MgBeSe2 (I-42d) / r2SCAN meta-GGA / formation enthalpy -1.16 eV per atom